First-principles data

| Crystal | Symmetry | Functional | Result |
|---|---|---|---|
| U<sub>3</sub>CdRb<sub>2</sub>S<sub>8</sub> | R3m | r²SCAN+rVV10 | principal component of the electric field gradient at the cadmium site 3.90 ×10²¹ V/m²; asymmetry parameter of the electric field gradient at Cd 0.00 |
| Al<sub>2</sub>CoS<sub>4</sub> | Fd-3m | r²SCAN | principal component of the electric field gradient at the cobalt site 0.128 ×10²¹ V/m²; asymmetry parameter of the electric field gradient at Co 0.13; absolute value of eQV_zz/h at the cobalt nucleus 1.30 MHz; highest ν<sub>NQR</sub>(Co) 0.279 MHz; principal component of the electric field gradient at the aluminum site -0.152 ×10²¹ V/m²; asymmetry parameter of the electric field gradient at Al 0.15 |
| CrSeS | R3m | r²SCAN+rVV10 | principal component of the electric field gradient at the sulfur site -2.24 ×10²¹ V/m²; asymmetry parameter of the electric field gradient at S 0.00; absolute value of eQV_zz/h at the sulfur nucleus 3.75 MHz; highest ν<sub>NQR</sub>(S) 1.88 MHz |
| Al<sub>5</sub>Ni<sub>2</sub>Y | Immm | r²SCAN | principal component of the electric field gradient at the yttrium site 8.55 ×10²¹ V/m²; asymmetry parameter of the electric field gradient at Y 0.06; principal component of the electric field gradient at the nickel site 1.53 ×10²¹ V/m²; asymmetry parameter of the electric field gradient at Ni 0.16; absolute value of eQV_zz/h at the nickel nucleus 6.00 MHz; highest ν<sub>NQR</sub>(Ni) 3.01 MHz |
| AgY<sub>3</sub>O<sub>6</sub> | P-1 | r²SCAN | principal component of the electric field gradient at the silver site 2.87 ×10²¹ V/m²; asymmetry parameter of the electric field gradient at Ag 0.69 |
| tetragonal SnCu<sub>3</sub>S<sub>4</sub> | - | r²SCAN | principal component of the electric field gradient at the tin site -0.20 ×10²¹ V/m²; asymmetry parameter of the electric field gradient at Sn 0.00; principal component of the electric field gradient at the sulfur site 10.6 ×10²¹ V/m²; asymmetry parameter of the electric field gradient at S 0.02; absolute value of eQV_zz/h at the sulfur nucleus 17.8 MHz; highest ν<sub>NQR</sub>(S) 8.88 MHz |
| SnY<sub>6</sub>Si<sub>2</sub>Te<sub>3</sub> | C2/m | r²SCAN+rVV10 | principal component of the electric field gradient at the tin site 3.80 ×10²¹ V/m²; asymmetry parameter of the electric field gradient at Sn 0.34; principal component of the electric field gradient at the silicon site 0.21 ×10²¹ V/m²; asymmetry parameter of the electric field gradient at Si 0.25 |
| Hf<sub>6</sub>C<sub>2</sub>N<sub>3</sub> | P-31m | r²SCAN | principal component of the electric field gradient at the hafnium site -8.93 ×10²¹ V/m²; asymmetry parameter of the electric field gradient at Hf 0.92; absolute value of eQV_zz/h at the hafnium nucleus 727 MHz; highest ν<sub>NQR</sub>(Hf) 142 MHz; principal component of the electric field gradient at the carbon site -0.68 ×10²¹ V/m²; asymmetry parameter of the electric field gradient at C 0.00 |
| Ni<sub>6</sub>YSi<sub>4</sub> | P-6m2 | r²SCAN | principal component of the electric field gradient at the yttrium site -4.36 ×10²¹ V/m²; asymmetry parameter of the electric field gradient at Y 0.00 |
| Ga<sub>2</sub>Pd<sub>7</sub>Ba<sub>3</sub> | R-3m | r²SCAN | principal component of the electric field gradient at the gallium site -7.95 ×10²¹ V/m²; asymmetry parameter of the electric field gradient at Ga 0.00; absolute value of eQV_zz/h at the gallium nucleus 32.9 MHz; highest ν<sub>NQR</sub>(Ga) 16.4 MHz |
| C13H11BrN2O3S | P21 | r²SCAN+rVV10 | principal component of the electric field gradient at the sulfur site 2.95 ×10²¹ V/m²; asymmetry parameter of the electric field gradient at S 0.11; absolute value of eQV_zz/h at the sulfur nucleus 4.96 MHz; highest ν<sub>NQR</sub>(S) 2.48 MHz; principal component of the electric field gradient at the bromine site 73.8 ×10²¹ V/m²; asymmetry parameter of the electric field gradient at Br 0.09 |
| Y<sub>5</sub>P<sub>4</sub>O | I4 | r²SCAN | principal component of the electric field gradient at the phosphorus site 0.66 ×10²¹ V/m²; asymmetry parameter of the electric field gradient at P 0.55; principal component of the electric field gradient at the oxygen site -2.55 ×10²¹ V/m²; asymmetry parameter of the electric field gradient at O 0.00; absolute value of eQV_zz/h at the oxygen nucleus 1.58 MHz; highest ν<sub>NQR</sub>(O) 0.474 MHz |